Calculations on Sc2Ir3AgCd2 (space group P4/mmm, no. 123) with r2SCAN yield a volume of the conventional unit cell (8 atoms) of 136.7 Å³. Calculations on Cu6InSn (space group P-6m2, no. 187) with LDA yield a unit cell volume of 107.4 Å³, a number of atoms in the cell of 8 and a volume per atom of 13.43 Å³. Calculations on In2GaPSb2 (space group I-4m2, no. 119) with optB86b-vdW yield a volume of the unit cell of 361.3 Å³, a number of atoms in the cell of 12 and a volume per atom of 30.11 Å³. With HSE06, we obtain for Na2AgTlBr6 (space group R3, no. 146) a conventional cell volume (hexagonal axes, 30 atoms) of 904.1 Å³ and a volume per atom of 30.14 Å³. Calculations on RbZnBi (space group P63/mmc) with MS2 yield a conventional cell volume of 212.3 Å³ and a number of atoms in the cell of 6. Calculations on δ-tantalum nitride with PBEsol yield a unit cell volume (Z = 4) of 83.64 Å³ and a volume per atom of 10.46 Å³. Calculations on LiCrTe2 (space group I41/amd, no. 141) with r2SCAN yield a cell volume of 378.7 Å³ and a number of atoms in the cell of 16. With LDA, we obtain for InBN2 (space group Cm, no. 8) a unit cell volume (16 atoms) of 177.8 Å³. Calculations on BaZn2Sb2 (space group Pnma) with r2SCAN+rVV10 yield a volume of the conventional unit cell of 547.6 Å³ and a number of atoms in the cell of 20. Calculations on TiCu4Al3 (space group I4/mmm, no. 139) with PET-OMat-S (machine-learned potential) yield a cell volume V (Z = 2) of 217.1 Å³. With MACE-MPA-0 (machine-learned potential), we obtain for Ti5Te6Se2 (space group C2/m) a cell volume (26 atoms) of 662.7 Å³. Calculations on rock-salt lanthanum monosulfide (space group Fm-3m, no. 225) with r2SCAN yield a cell volume of 204.2 Å³ and a number of atoms in the cell of 8.